DFT results

Calculations on SrCaHf2O6 (space group P42mc, No. 105) with r²SCAN+rVV10 yield a net moment of 0.00 μB/formula unit.

With DFT (r2SCAN), we obtain for Ti2SbN (space group P63/mmc, No. 194) a magnetic moment per formula unit of 0.00 μB.

With r²SCANh, we obtain for La2Be2O5 (lanthanum beryllate) (space group C2/c, No. 15) a magnetic moment of 0.00 μB/formula unit.

Calculations on BeThN2 (space group Cmcm, No. 63) with DFT (r2SCAN) yield a magnetic moment of 0.00 μB per formula unit.

Calculations on URuGa5 (space group P4/mmm, No. 123) with DFT (r2SCAN) (remark: not the ground state; doubtful: the run may have ended in a false, metastable or unconverged electronic or spin state) yield a magnetic moment of 2.20 μB per formula unit.

With DFT (r2SCAN), we obtain for CrPdPt6 (space group P4/mmm) a net magnetic moment of 0.00 μB/formula unit.

Calculations on Li2HfVO4 (space group P4/mmm) with DFT-PBE (remark: another spin order may be lower) yield a magnetic moment of 1.91 μB/formula unit.

With DFT (r2SCAN), we obtain for AcTaO4 (space group I41/a, No. 88) a magnetic moment of 0.00 μB per formula unit.

With r²SCAN0, we obtain for boron oxide-I a M_tot per f.u. of 0.00 Bohr magnetons.

With hybrid DFT (HSE06), we obtain for Ba2Ag2CoO2Se2 (space group I4/mmm, No. 139) (remark: other calculations of this phase find no net moment) a total spin moment per formula unit of 3.00 μB.

With DFT (r2SCAN), we obtain for Mg3SiB4 (space group P-6m2, No. 187) a total magnetic moment per formula unit of 0.00 μB.

With r²SCAN+rVV10, we obtain for SrIn2P2 (space group P63/mmc, No. 194) a magnetic moment of 0.00 μB per formula unit.

With r²SCAN+D4, we obtain for GaCl3 (gallium trichloride) (space group C2/m, No. 12) a magnetic moment per formula unit of 0.00 μB.

Calculations on CsSnBr3 (cesium tin bromide) (space group Pna21, No. 33) with r²SCAN+rVV10 yield a total magnetic moment of 0.00 μB per formula unit.

Calculations on CsHg2Cl3 (space group P4/mmm, No. 123) with r²SCAN+rVV10 yield a total spin moment of 0.00 μB/formula unit.

Calculations on RbBaPO4 (rubidium barium phosphate) (space group Pnma, No. 62) with DFT (r2SCAN) yield a total spin moment of 0.00 μB/formula unit.

Calculations on Y4As2Se3 (space group P-3m1, No. 164) with r²SCAN+D4 yield a net magnetic moment of 0.00 μB per formula unit.

Calculations on LiSiON (space group Pca21, No. 29) with DFT (r2SCAN) yield a magnetic moment of 0.00 μB/formula unit.

With DFT (r2SCAN), we obtain for Al2VO5 (space group Cmcm, No. 63) (remark: the magnetic order is undecided) a magnetic moment of 1.00 μB/formula unit.

With DFT (r2SCAN), we obtain for Ba2TiRuO6 (space group P4/mmm, No. 123) (remark: doubtful; another spin order may be lower) a magnetic moment of 2.03 μB per formula unit.

Calculations on K2C2N8·2H2O (space group P21/c, No. 14) with r²SCAN+rVV10 yield a total magnetic moment per formula unit of 0.00 μB.

With DFT (r2SCAN), we obtain for Mg2Fe2Tc2O9 (space group P-3c1, No. 165) a total magnetic moment of 0.00 μB/formula unit.

With PBE+U, we obtain for Cr4Bi2O9F2 (space group C2/m, No. 12) (remark: another spin order may be lower) a total magnetic moment of 10.00 μB per formula unit.

Calculations on K3Cr3TaSe8 (space group R-3m, No. 166) with r²SCAN+rVV10 yield a total magnetic moment per formula unit of 10.00 μB.

With DFT (r2SCAN), we obtain for Li2Pr2Cu15 (space group R-3m, No. 166) (remark: 4f moments left out) a magnetic moment per formula unit of 0.00 μB.

With hybrid DFT (HSE06), we obtain for NpPd2Ge2 (space group I4/mmm) (remark: other calculations of this phase find no net moment) a net moment of 4.20 μB/formula unit.

Calculations on Sr2La3Sn4 (space group P21/c, No. 14) with DFT (r2SCAN) yield a total spin moment per formula unit of 0.94 μB.

Calculations on CoBi2O6 (space group P-31m, No. 162) with DFT-PBEsol (remark: doubtful: two programs disagree under PBEsol; other calculations of this phase find no net moment) yield a magnetic moment per formula unit of 2.56 μB.

With DFT (r2SCAN), we obtain for Ba4Cu2Sc2O9 (space group Fmmm, No. 69) a magnetic moment per formula unit of 0.00 μB.

With DFT (r2SCAN), we obtain for EuNiSn2 (space group Cmcm, No. 63) a total magnetic moment of 0.00 μB per formula unit.

Calculations on MnRhIrPt (space group Pmmm) with DFT (r2SCAN) yield a total spin moment per formula unit of 0.00 μB.

Calculations on Ga2C (space group R-3m, No. 166) with DFT (r2SCAN) yield a net magnetic moment of 0.00 μB/formula unit.